With r²SCAN+rVV10, we obtain for substitutional tellurium on the selenium site (TeSe) in HfSn2Se6 (hafnium tin selenide) [R-3] (1 in 24) a substitution energy of 0.60 eV.
Calculations on titanium tetrafluoride (TiF4) [P-1] with r²SCAN+rVV10 yield a distance to the next valence band of 0.01 eV.